Simulation summary

formula  symmetry  case  theory  variation of the total magnetic moment [Bohr magnetons]
Ag2MgSnS4  I-4  neutral Mg vacancy, Mg-rich  r2SCAN meta-GGA  0.0
A-site-ordered perovskite YMn3Al4O12  -  neutral oxygen-site vacancy, O-rich chemical potentials  r2SCAN+U  0.0
rhombohedral NaHf2(AsO4)3  R-3c  neutral hafnium-site vacancy, Hf-rich chemical potentials  r2SCAN meta-GGA  0.0
monoclinic CrV2S4  C2/m  neutral vanadium-site vacancy, V-rich chemical potentials  r2SCAN meta-GGA  1.9
triclinic MgFe2(PO4)2  P1  neutral iron-site vacancy, 1a site (0.65, 0.8, 0.75), Fe-rich conditions  r2SCAN+U  4
orthorhombic InWO4  Cmmm  neutral indium-site vacancy, In-rich chemical potentials  r2SCAN+U  -3
LaFeSi2  Cmcm  neutral La vacancy, La-rich  r2SCAN meta-GGA  0.0
monoclinic iron tetrapolyvanadate  P2_1/c  neutral vanadium-site vacancy, 4e site (0.25, 0.22, 0.67), under V-rich conditions  r2SCAN+U  1